Computed values

Crystal  Space group  System  Theory  net magnetization [Bohr magnetons per atom]
Aurivillius-phase CaBi2Ta2O9  #36  -  HSE  0.00
KCrS2  P-3m1  (11-20) surface, 3.6 Å film  mBEEF  0.75
manganese bismuth sulfide (MnBiS2)  #12  -  r²SCAN  1.01
manganese telluride (Mn3Te4)  #166  -  vdW-DF-C09  1.83